Computed values

rhombohedral Sc4Ir2Au (R-3m) was studied in r²SCAN, where its bulk elastic modulus equals 127 GPa. Within HISS, monoclinic ZrTiS2Se2 (Cm) is found to have a computed E_gap of 1.02 eV. Electrons in PtGeSeS2 (C2/m) was studied in r2SCAN + SOC, where its 900 K Seebeck coefficient when doped to 1e+18 carriers per cubic centimeter equals -548 μV/K, its 900 K Seebeck coefficient when doped to 1e+19 carriers per cubic centimeter equals -356 μV/K, its 900 K Seebeck coefficient when doped to 1e+20 carriers per cubic centimeter equals -185 μV/K and its 900 K Seebeck coefficient when doped to 1e+21 carriers per cubic centimeter equals -106 μV/K. Within r²SCAN, tetragonal AgGa3Al12 (P4/mmm) is found to have an average Ag Bader charge of -0.83 e, an average Ga Bader charge of -0.56 e and an average Al Bader charge of 0.21 e. Within PBEsol, NaCl-type cesium fluoride (ε_[001] = +0.8%, uniaxial) (remark: doubtful) is found to have a directional harmonic mean hole mass ⟨1/m_h*⟩⁻¹ of 1.815 m_e. Within r2SCAN+U, CoSnO3 (R-3) (at 300 K) is found to have a phonon frequency below which 50% of the heat is carried for a grain size of 100 nm of 88 cm-1 and a phonon frequency below which 90% of the heat is carried for a grain size of 100 nm of 221 cm-1. Within r²SCAN, monoclinic MgZnBeO3 (Cc) is found to have a density of 4.17 g/cm³, a decomposition energy (negative if stable) of 57 meV atom⁻¹ and a cohesive energy per atom of 5.06 eV per atom. Within r2SCAN+U+rVV10, orthorhombic C2H6MnO6S (Fddd) is found to have a C11 of 116 GPa, a C12 of 19.2 GPa, a C13 of 44.6 GPa, a C22 of 37.4 GPa, a C23 of 25.8 GPa and a C33 of 64.4 GPa. orthorhombic CaCu2GaGe (Imm2) was studied in r²SCAN, where its magnitude of C_Q(Ga) equals 7.17 MHz, its highest nuclear quadrupole resonance frequency of gallium equals 3.96 MHz, its EFG tensor eigenvalue V_zz for Ge equals -2.69 ×10²¹ V/m², its germanium electric field gradient (EFG) asymmetry parameter equals 0.75, its magnitude of C_Q(Ge) equals 12.7 MHz and its highest nuclear quadrupole resonance frequency of germanium equals 2.02 MHz. monoclinic Li3Cr2NpS6 (C2/m) was studied in r²SCAN, where its EFG tensor eigenvalue V_zz for Cr equals 0.38 ×10²¹ V/m², its chromium electric field gradient (EFG) asymmetry parameter equals 0.94, its magnitude of C_Q(Cr) equals 1.39 MHz and its highest nuclear quadrupole resonance frequency of chromium equals 0.789 MHz. Au2Sb (C2/m) was studied in r²SCAN, where its EFG tensor eigenvalue V_zz for Sb equals -4.68 ×10²¹ V/m², its antimony electric field gradient (EFG) asymmetry parameter equals 0.13, its magnitude of C_Q(Sb) equals 61.4 MHz and its highest nuclear quadrupole resonance frequency of antimony equals 18.4 MHz. Within r2SCAN+rVV10, orthorhombic Ba2CdNpS5 (Cmc21) is found to have a local magnetic moment on Np of 2.92 Bohr magnetons.